{"compound": "monoclinic TaNb2Co2Al7", "space_group": "Cm", "method": "vdW-DF3-opt1", "computed band gap [eV]": 0.0}
{"compound": "tetragonal EuCoSiN", "space_group": "P4/nmm", "method": "DFT-r2SCAN", "states at the Fermi level per eV per atom of its element (Eu 5d)": 0.18, "states at the Fermi level per eV per atom of its element (Eu 4f)": 1.61, "states at the Fermi level per eV per atom of its element (Co 3d)": 0.66, "states at the Fermi level per eV per atom of its element (Si 3p)": 0.11, "states at the Fermi level per eV per atom of its element (N 2p)": 0.16}
{"compound": "Ti2TaNbN4", "space_group": "I4/mmm", "method": "MACE-MPA-0 (machine-learned potential)", "bulk modulus [GPa]": 274}
{"compound": "SrBr2 (100) (P4/n) with an YCuO2 (10-10) (P63/mmc) overlayer", "method": "r²SCAN+rVV10 with HSE06 band edges", "valence offset (film less substrate) [eV]": 1.08, "conduction offset (film less substrate) [eV]": -0.50}
{"compound": "Sc4AuZnC2", "space_group": "P-6m2", "method": "DFT-r2SCAN", "field gradient Vzz (Zn) [×10²¹ V/m²]": -4.80, "field gradient's asymmetry (Zn)": 0.00, "quadrupole coupling size (Zn) [MHz]": 14.2, "highest NQR line (Zn) [MHz]": 4.25, "field gradient Vzz (C) [×10²¹ V/m²]": 0.64, "field gradient's asymmetry (C)": 0.00}
{"compound": "KAcCdSe3", "space_group": "P21/m", "method": "r²SCAN+rVV10", "field gradient Vzz (Ac) [×10²¹ V/m²]": 14.2, "field gradient's asymmetry (Ac)": 0.32}
{"compound": "Ca2ZnZrS5", "space_group": "Cmc21", "method": "DFT-r2SCAN", "electrons per atom (filled shells, Zn 3d)": 10, "band centre from the valence band top (filled shells, Zn 3d) [eV]": -6.25, "electrons per atom (filled shells, Zr 4d)": 2.6, "electrons per atom (filled shells, S 3p)": 5.1, "band centre from the valence band top (filled shells, S 3p) [eV]": -2.27}
{"compound": "Sc4MgCo", "space_group": "F-43m", "method": "DFT-r2SCAN", "states at the Fermi level [per eV per atom]": 1.09}
{"compound": "orthorhombic CaFeOSe", "space_group": "Pnma", "method": "DFT-r2SCAN", "bulk over shear modulus": 2.10, "longitudinal sound speed [km/s]": 5.00, "transverse sound speed [km/s]": 2.70, "mean sound speed [km/s]": 3.01, "Debye temperature [K]": 337, "minimum lattice thermal conductivity [W/(m K)]": 0.82}
{"compound": "orthorhombic RbK2AgO2", "space_group": "Pnnm", "method": "DFT-r2SCAN", "energy of formation [eV/atom]": -1.1}
{"compound": "tetragonal LaNiRhSnSb", "space_group": "P4/nmm", "method": "DFT-r2SCAN", "nearest neighbours (Ni–Sb) [Å]": 2.54, "nearest neighbours (Ni–Sn) [Å]": 2.55, "nearest neighbours (Rh–Sn) [Å]": 2.66, "nearest neighbours (La–Rh) [Å]": 3.39}
{"compound": "trigonal TiNbCN", "space_group": "P-3m1", "system": "using the TiMoCN cell parameters", "method": "revTPSS", "density of states within about 0.2 eV of the Fermi level [states/eV per atom]": 0.401}
{"compound": "monoclinic Na3La2HoSe6", "space_group": "C2/m", "method": "r²SCAN+rVV10", "mean Bader charge (Na) [e]": 0.86, "mean Bader charge (La) [e]": 1.84, "mean Bader charge (Ho) [e]": 1.90, "mean Bader charge (Se) [e]": -1.36}
{"compound": "Cr3Mo2O12", "space_group": "Cm", "method": "r²SCAN+U", "computed least direct gap [eV]": 0.28}
{"compound": "monoclinic BiGaTe", "space_group": "Cm", "method": "r²SCAN and r²SCAN+rVV10", "refractive indices for light polarised (at θ = 48° from z and φ = 180° from x)": 2.962, "refractive indices for light polarised (at θ = 42° from z and φ = 0° from x)": 2.972, "refractive indices for light polarised (along b)": 3.430}
{"compound": "trigonal NbNi2Pt3Al2", "space_group": "P3m1", "method": "MS-B86bl", "computed band gap [eV]": 0.0}
{"compound": "trigonal Ba3Bi2", "space_group": "P-3m1", "method": "r²SCAN shifted to the HSE06 gap with spin–orbit coupling", "computed onset above band gap [eV]": 0.24, "onset of direct absorption at 10 per μm [eV]": 1.27, "direct absorption at 589 nm [per μm]": 28, "efficiency of an ideal solar cell 0.5 μm thick by direct absorption [%]": 9.6}
{"compound": "trigonal LaInIrO6", "space_group": "P-31c", "method": "DFT-HSE06", "computed band gap [eV]": 1.9}
{"compound": "dehydroxylated pyrophyllite (Al2Si4O11)", "system": "substitutional Cl impurity at the O site, Wyckoff site 1a, x = 0, y = 0, z = 0", "method": "r²SCAN+rVV10 with HSE06 band edges", "remark": "further charges may be stable", "zero phonon line (hole capture at charge -1) [eV]": 4.40, "relaxation energy (hole capture at charge -1) [eV]": 1.90, "mean phonon energy (hole capture at charge -1) [meV]": 55, "lower bound on the Huang Rhys factor (hole capture at charge -1)": 34.6, "classical barrier to nonradiative capture (hole capture at charge -1) [eV]": 0.83, "emission peak if radiative (hole capture at charge -1) [eV]": 2.51}
{"compound": "B20 cobalt monosilicide", "space_group": "P213", "system": "-1.2% [110] uniaxial strain", "method": "r²SCAN+rVV10", "computed band gap [eV]": 0.0}
{"compound": "triclinic CoC2O4·4H2O", "space_group": "P-1", "method": "r²SCAN+U+rVV10", "largest spin moment within a sphere [μB]": 2.62}
{"compound": "orthorhombic YFe2Al3", "space_group": "Cmcm", "method": "DFT-r2SCAN", "nearest neighbours (Fe–Al) [Å]": 2.44, "nearest neighbours (Y–Al) [Å]": 3.07}
{"compound": "rhombohedral Ca2Ir3As", "space_group": "R-3m", "method": "WC", "density of states within about 0.2 eV of the Fermi level [states/eV per atom]": 0.530}
{"compound": "tetragonal Ru2ZrGa", "space_group": "P4/mmm", "method": "DFT-r2SCAN", "electrons per atom (filled shells, Ru 4d)": 7.4, "band centre from the Fermi level (filled shells, Ru 4d) [eV]": -2.14, "electrons per atom (filled shells, Zr 4d)": 2.9, "band centre from the Fermi level (filled shells, Zr 4d) [eV]": -2.86, "electrons per atom (filled shells, Ga 4s)": 1.0, "band centre from the Fermi level (filled shells, Ga 4s) [eV]": -7.21}